{"formula": "Bi₂CaO₆Zr", "sg": "R3", "case": "p-type carriers", "xc": "HSE06 + spin-orbit coupling", "remark": "The holes are so heavy that they may hop rather than move in bands, which the calculation assumes", "highest power factor over relaxation time (300 K) [×10¹⁰ W/(m K² s)]": 10, "highest power factor over relaxation time (600 K) [×10¹⁰ W/(m K² s)]": 9.6, "highest power factor over relaxation time (900 K) [×10¹⁰ W/(m K² s)]": 9.9}
{"formula": "Ba₂S₄SnSr", "sg": "Imma", "case": "free carriers (electrons)", "xc": "r2SCAN + spin-orbit coupling", "highest power factor over relaxation time (300 K) [×10¹⁰ W/(m K² s)]": 8.0, "highest power factor over relaxation time (600 K) [×10¹⁰ W/(m K² s)]": 26, "highest power factor over relaxation time (900 K) [×10¹⁰ W/(m K² s)]": 48}
{"formula": "Cu₂SeSnTe₃Zn", "sg": "Cm", "case": "p-type carriers", "xc": "HSE06 + spin-orbit coupling", "highest power factor over relaxation time (with a coefficient of at least 100 microvolt per K, 300 K) [×10¹⁰ W/(m K² s)]": 3.9, "highest power factor over relaxation time (with a coefficient of at least 100 microvolt per K, 600 K) [×10¹⁰ W/(m K² s)]": 17, "highest power factor over relaxation time (with a coefficient of at least 100 microvolt per K, 900 K) [×10¹⁰ W/(m K² s)]": 39}
{"formula": "Ba₂F₅O₂V", "sg": "P1̄", "case": "p-type carriers", "xc": "HSE06 + spin-orbit coupling", "remark": "The holes are so heavy that they may hop rather than move in bands, which the calculation assumes", "highest power factor over relaxation time (300 K) [×10¹⁰ W/(m K² s)]": 1.9, "highest power factor over relaxation time (600 K) [×10¹⁰ W/(m K² s)]": 1.5, "highest power factor over relaxation time (900 K) [×10¹⁰ W/(m K² s)]": 1.4}
{"formula": "ordered Ga₁.₅Al₀.₅O₃", "sg": "P1̄", "case": "p-type carriers", "xc": "r2SCAN + spin-orbit coupling", "highest power factor over relaxation time (300 K) [×10¹⁰ W/(m K² s)]": 18, "highest power factor over relaxation time (600 K) [×10¹⁰ W/(m K² s)]": 26, "highest power factor over relaxation time (900 K) [×10¹⁰ W/(m K² s)]": 28}
{"formula": "Ba₂FO₃Y", "sg": "P4/nmm", "case": "p-type carriers", "xc": "r2SCAN + spin-orbit coupling", "highest power factor over relaxation time (300 K) [×10¹⁰ W/(m K² s)]": 13, "highest power factor over relaxation time (600 K) [×10¹⁰ W/(m K² s)]": 33, "highest power factor over relaxation time (900 K) [×10¹⁰ W/(m K² s)]": 41}
{"formula": "SrGe(PO4)2", "sg": "C2/m", "case": "electrons", "xc": "r2SCAN + spin-orbit coupling", "highest power factor over relaxation time (300 K) [×10¹⁰ W/(m K² s)]": 6.9, "highest power factor over relaxation time (600 K) [×10¹⁰ W/(m K² s)]": 20, "highest power factor over relaxation time (900 K) [×10¹⁰ W/(m K² s)]": 33}
{"formula": "spinel MgS₄Sc₂", "case": "p-type carriers", "xc": "r2SCAN + spin-orbit coupling", "highest power factor over relaxation time (300 K) [×10¹⁰ W/(m K² s)]": 13, "highest power factor over relaxation time (600 K) [×10¹⁰ W/(m K² s)]": 36, "highest power factor over relaxation time (900 K) [×10¹⁰ W/(m K² s)]": 55}
{"formula": "Ag₂BaSe₂", "sg": "P3̄m1", "case": "p-type carriers", "xc": "r2SCAN + spin-orbit coupling", "remark": "The undoped crystal's own electrons and holes change the coefficient by 10 μV/K or more up to 10¹⁸ per cm³ at 900 K, and the second set's often at heavier doping and lower temperature too. Those values hang on the gap, and on giving electrons and holes the same relaxation time. r2SCAN usually makes a gap too narrow. HSE06 gives these bands a gap of 1.50 eV", "highest power factor over relaxation time (300 K) [×10¹⁰ W/(m K² s)]": 11, "highest power factor over relaxation time (600 K) [×10¹⁰ W/(m K² s)]": 37, "highest power factor over relaxation time (900 K) [×10¹⁰ W/(m K² s)]": 65}
{"formula": "Bi₆O₈S", "sg": "R3̄", "case": "p-type carriers", "xc": "HSE06 + spin-orbit coupling", "highest power factor over relaxation time (300 K) [×10¹⁰ W/(m K² s)]": 18, "highest power factor over relaxation time (600 K) [×10¹⁰ W/(m K² s)]": 27, "highest power factor over relaxation time (900 K) [×10¹⁰ W/(m K² s)]": 29}
{"formula": "La2HfO5", "sg": "Pnma", "case": "electrons", "xc": "r2SCAN + spin-orbit coupling", "highest power factor over relaxation time (300 K) [×10¹⁰ W/(m K² s)]": 7.0, "highest power factor over relaxation time (600 K) [×10¹⁰ W/(m K² s)]": 12, "highest power factor over relaxation time (900 K) [×10¹⁰ W/(m K² s)]": 16}
{"formula": "BCuS₂", "sg": "P2₁", "case": "p-type carriers", "xc": "r2SCAN + spin-orbit coupling", "remark": "The undoped crystal's own electrons and holes change the coefficient by 10 μV/K or more up to 10¹⁸ per cm³ at 900 K, and the second set's often at heavier doping and lower temperature too. Those values hang on the gap, and on giving electrons and holes the same relaxation time. r2SCAN usually makes a gap too narrow. HSE06 gives these bands a gap of 1.96 eV", "highest power factor over relaxation time (300 K) [×10¹⁰ W/(m K² s)]": 19, "highest power factor over relaxation time (600 K) [×10¹⁰ W/(m K² s)]": 40, "highest power factor over relaxation time (900 K) [×10¹⁰ W/(m K² s)]": 55}